Simulation summary

r2SCAN with HSE06 band edges predicts that interstitial S in CdZnS2 (space group Pmc21) has a zero phonon line (electron capture at charge +1) of 2.08 eV, a relaxation energy (electron capture at charge +1) of 0.38 eV, a mean phonon energy (electron capture at charge +1) of 37 meV, a lower bound on the Huang Rhys factor (electron capture at charge +1) of 10.3, a classical barrier to nonradiative capture (electron capture at charge +1) of 1.91 eV and an emission peak if radiative (electron capture at charge +1) of 1.70 eV.
r2SCAN+rVV10 with HSE06 band edges predicts that a N vacancy in triclinic C<sub>10</sub>H<sub>16</sub>N<sub>2</sub>O<sub>7</sub> (space group P1, triclinic) (at (0.05, 0.52, 0.8), Wyckoff 1a) has a zero phonon line (hole capture at charge -1) of 2.74 eV, a relaxation energy (hole capture at charge -1) of 0.72 eV, a mean phonon energy (hole capture at charge -1) of 127 meV, a classical barrier to nonradiative capture (hole capture at charge -1) of 1.41 eV, an emission peak if radiative (hole capture at charge -1) of 2.02 eV and an emission width at 300 K (hole capture at charge -1) of 0.72 eV.
r2SCAN with HSE06 band edges gives Co at the Cu position in orthorhombic La<sub>3</sub>CuO<sub>2</sub>S<sub>3</sub> (space group Pnma, orthorhombic) (remark: further charges may be stable) a zero phonon line (hole capture at charge 0) of 1.05 eV, a relaxation energy (hole capture at charge 0) of 0.37 eV, a mean phonon energy (hole capture at charge 0) of 32 meV, a lower bound on the Huang Rhys factor (hole capture at charge 0) of 11.4, a classical barrier to nonradiative capture (hole capture at charge 0) of 0.32 eV and an emission peak if radiative (hole capture at charge 0) of 0.68 eV.
r2SCAN with HSE06 band edges predicts that Pm at the Sr position in hexagonal SrAl<sub>2</sub>O<sub>4</sub> (space group P6<sub>3</sub>, hexagonal) (Wyckoff position 2b at (1/3, 2/3, 0.48)) (remark: further charges may be stable) has a zero phonon line (hole capture at charge 0) of 5.27 eV, a relaxation energy (hole capture at charge 0) of 1.18 eV, a mean phonon energy (hole capture at charge 0) of 58 meV, a lower bound on the Huang Rhys factor (hole capture at charge 0) of 20.6, a classical barrier to nonradiative capture (hole capture at charge 0) of 3.53 eV and an emission peak if radiative (hole capture at charge 0) of 4.09 eV.
r2SCAN+rVV10 with HSE06 band edges predicts that a H vacancy in monoclinic C<sub>6</sub>H<sub>6</sub>AgNO<sub>3</sub>S (space group P2<sub>1</sub>/c, monoclinic) (Wyckoff position 4e at (0.13, -0.01, 0.61)) (remark: further charges may be stable) has a zero phonon line (electron capture at charge 0) of 1.83 eV, a relaxation energy (electron capture at charge 0) of 0.39 eV, a mean phonon energy (electron capture at charge 0) of 89 meV, a classical barrier to nonradiative capture (electron capture at charge 0) of 1.36 eV, an emission peak if radiative (electron capture at charge 0) of 1.45 eV and an emission width at 300 K (electron capture at charge 0) of 0.45 eV.
r2SCAN with HSE06 band edges predicts that Co at the Sn position in cubic Mg<sub>6</sub>SnO<sub>8</sub> (space group Fm-3m, cubic) (remark: The perfect crystal gains by a distortion that a defect or a carrier set off in another calculation, so it is probably unstable at 0 K, and these numbers are for the undistorted form; Its formation energy is below zero at every Fermi level, so either the crystal takes up this defect in bulk, or a competing phase that would limit it isn't listed) has a zero phonon line (electron capture at charge 0) of 3.01 eV, a relaxation energy (electron capture at charge 0) of 0.87 eV, a mean phonon energy (electron capture at charge 0) of 75 meV, a lower bound on the Huang Rhys factor (electron capture at charge 0) of 11.6, a classical barrier to nonradiative capture (electron capture at charge 0) of 1.31 eV and an emission peak if radiative (electron capture at charge 0) of 2.14 eV.
r2SCAN with HSE06 band edges gives Pb at the Ga position in cubic GaAs a zero phonon line (hole capture at charge 0) of 1.18 eV, a relaxation energy (hole capture at charge 0) of 0.14 eV, a mean phonon energy (hole capture at charge 0) of 26 meV, a lower bound on the Huang Rhys factor (hole capture at charge 0) of 5.3, a classical barrier to nonradiative capture (hole capture at charge 0) of 2.03 eV and an emission peak if radiative (hole capture at charge 0) of 1.05 eV.
r2SCAN with HSE06 band edges gives an O vacancy in normal spinel Mg<sub>2</sub>TiO<sub>4</sub> a zero phonon line (electron capture at charge +2) of 3.87 eV, a relaxation energy (electron capture at charge +2) of 0.73 eV, a mean phonon energy (electron capture at charge +2) of 78 meV, a lower bound on the Huang Rhys factor (electron capture at charge +2) of 9.3, a classical barrier to nonradiative capture (electron capture at charge +2) of 3.39 eV and an emission peak if radiative (electron capture at charge +2) of 3.14 eV.
r2SCAN with HSE06 band edges predicts that C at the In position in cubic ZrAuIn (space group F-43m, cubic) has a zero phonon line (electron capture at charge +1) of 0.35 eV, a relaxation energy (electron capture at charge +1) of 0.08 eV, an emission peak if radiative (electron capture at charge +1) of 0.27 eV and an emission width at 300 K (electron capture at charge +1) of 0.15 eV.
r2SCAN with HSE06 band edges gives F on O's site in CaZrGeO5 (space group P-1) (site 2i at 0.28 0.37 0.6) a zero phonon line (hole capture at charge -1) of 3.38 eV, a relaxation energy (hole capture at charge -1) of 1.61 eV, a mean phonon energy (hole capture at charge -1) of 52 meV, a lower bound on the Huang Rhys factor (hole capture at charge -1) of 30.7, a classical barrier to nonradiative capture (hole capture at charge -1) of 0.49 eV and an emission peak if radiative (hole capture at charge -1) of 1.78 eV.
r2SCAN with HSE06 band edges predicts that Al on Si's site in SrSnSi3O9 (space group P-6c2) (remark: further charges may be stable) has a zero phonon line (electron capture at charge 0) of 3.76 eV, a relaxation energy (electron capture at charge 0) of 1.35 eV, a mean phonon energy (electron capture at charge 0) of 64 meV, a lower bound on the Huang Rhys factor (electron capture at charge 0) of 21.2, a classical barrier to nonradiative capture (electron capture at charge 0) of 1.07 eV and an emission peak if radiative (electron capture at charge 0) of 2.41 eV.
r2SCAN with HSE06 band edges gives interstitial O in Li3SbO4 (space group P2/c) (remark: further charges may be stable) a zero phonon line (electron capture at charge +1) of 3.24 eV, a relaxation energy (electron capture at charge +1) of 1.35 eV, an emission peak if radiative (electron capture at charge +1) of 1.89 eV and an emission width at 300 K (electron capture at charge +1) of 0.88 eV.
r2SCAN with HSE06 band edges predicts that Cr at the W position in rhombohedral Y<sub>6</sub>WO<sub>12</sub> (space group R-3, rhombohedral) (remark: further charges may be stable) has a zero phonon line (electron capture at charge -1) of 2.43 eV, a relaxation energy (electron capture at charge -1) of 0.77 eV, a mean phonon energy (electron capture at charge -1) of 72 meV and an emission peak if radiative (electron capture at charge -1) of 1.66 eV.
r2SCAN with HSE06 band edges gives a Li vacancy in triclinic Cs<sub>3</sub>LiTi<sub>7</sub>O<sub>16</sub> (space group P1, triclinic) (remark: further charges may be stable) a zero phonon line (electron capture at charge 0) of 3.55 eV, a relaxation energy (electron capture at charge 0) of 1.29 eV, a mean phonon energy (electron capture at charge 0) of 67 meV, a lower bound on the Huang Rhys factor (electron capture at charge 0) of 19.1, a classical barrier to nonradiative capture (electron capture at charge 0) of 0.99 eV and an emission peak if radiative (electron capture at charge 0) of 2.26 eV.
r2SCAN with HSE06 band edges gives interstitial S in MgHgS2 (space group P3m1) (remark: further charges may be stable) a zero phonon line (electron capture at charge +2) of 1.22 eV and a classical barrier to nonradiative capture (electron capture at charge +2) of 0.02 eV.
r2SCAN with HSE06 band edges gives Cl at the O position in corundum-type Mg<sub>4</sub>Ta<sub>2</sub>O<sub>9</sub> (space group P-3c1, trigonal) (at (x, y, z) = (0.03, 0.35, 0.92), Wyckoff 12g) a zero phonon line (hole capture at charge 0) of 4.95 eV.
r2SCAN with HSE06 band edges gives Mg on Al's site in Al2GeO4F2 (space group Pnma) (remark: further charges may be stable) a zero phonon line (electron capture at charge 0) of 4.54 eV, a relaxation energy (electron capture at charge 0) of 1.46 eV, a mean phonon energy (electron capture at charge 0) of 66 meV, a lower bound on the Huang Rhys factor (electron capture at charge 0) of 22.0, a classical barrier to nonradiative capture (electron capture at charge 0) of 1.62 eV and an emission peak if radiative (electron capture at charge 0) of 3.08 eV.
r2SCAN+rVV10 with HSE06 band edges predicts that substitutional Si in fibrous red phosphorus (P) (Wyckoff position 2i (0.08, 0.42, 0.07)) has a zero phonon line (hole capture at charge -1) of 1.26 eV, a relaxation energy (hole capture at charge -1) of 0.28 eV, a mean phonon energy (hole capture at charge -1) of 26 meV, a classical barrier to nonradiative capture (hole capture at charge -1) of 0.86 eV, an emission peak if radiative (hole capture at charge -1) of 0.98 eV and an emission width at 300 K (hole capture at charge -1) of 0.29 eV.
r2SCAN with HSE06 band edges predicts that a Ta vacancy in orthorhombic TlTaS<sub>3</sub> (space group Pnma, orthorhombic) (remark: further charges may be stable) has a zero phonon line (hole capture at charge 0) of 0.62 eV and a classical barrier to nonradiative capture (hole capture at charge 0) of 0.01 eV.
r2SCAN with HSE06 band edges predicts that a Co interstitial defect in Si-I has a zero phonon line (hole capture at charge 0) of 0.80 eV, a relaxation energy (hole capture at charge 0) of 0.06 eV, an emission peak if radiative (hole capture at charge 0) of 0.74 eV and an emission width at 300 K (hole capture at charge 0) of 0.13 eV.
r2SCAN with HSE06 band edges gives a native Sr interstitial in monoclinic Sr<sub>3</sub>W<sub>2</sub>O<sub>9</sub> (space group C2/c, monoclinic) (remark: further charges may be stable) a zero phonon line (hole capture at charge +1) of 3.61 eV, a relaxation energy (hole capture at charge +1) of 0.78 eV, a mean phonon energy (hole capture at charge +1) of 78 meV, a classical barrier to nonradiative capture (hole capture at charge +1) of 2.54 eV, an emission peak if radiative (hole capture at charge +1) of 2.83 eV and an emission width at 300 K (hole capture at charge +1) of 0.61 eV.
r2SCAN with HSE06 band edges predicts that an O vacancy in orthorhombic Rb<sub>2</sub>Li<sub>14</sub>Pb<sub>3</sub>O<sub>14</sub> (space group Immm, orthorhombic) (lattice site 8m, reduced coordinates (0.29, 0, 0.25)) (remark: further charges may be stable) has a zero phonon line (electron capture at charge +2) of 1.74 eV, a relaxation energy (electron capture at charge +2) of 1.12 eV, a mean phonon energy (electron capture at charge +2) of 44 meV, a lower bound on the Huang Rhys factor (electron capture at charge +2) of 25.6 and a classical barrier to nonradiative capture (electron capture at charge +2) of 0.09 eV.
DD-RSH-CAM predicts that Na at the In position in zincblende InP (space group F-43m, cubic) (remark: further charges may be stable) has a zero phonon line (electron capture at charge -1) of 0.75 eV, a relaxation energy (electron capture at charge -1) of 0.25 eV, a mean phonon energy (electron capture at charge -1) of 20 meV, a lower bound on the Huang Rhys factor (electron capture at charge -1) of 12.3, a classical barrier to nonradiative capture (electron capture at charge -1) of 0.26 eV and an emission peak if radiative (electron capture at charge -1) of 0.50 eV.
r2SCAN+rVV10 with HSE06 band edges gives O on N's site in C6H5Cu2N5 (space group P21/c) (site 4e at 0.29 0.06 0.78) (remark: further charges may be stable) a zero phonon line (hole capture at charge 0) of 2.00 eV, a relaxation energy (hole capture at charge 0) of 0.27 eV, a mean phonon energy (hole capture at charge 0) of 102 meV, a classical barrier to nonradiative capture (hole capture at charge 0) of 2.75 eV, an emission peak if radiative (hole capture at charge 0) of 1.73 eV and an emission width at 300 K (hole capture at charge 0) of 0.40 eV.